First-principles data

SCAN gives the Re-Ir compound Re3Ir [Pm-3m] a cell volume of 56.39 Å³ and a number of atoms in the cell of 4.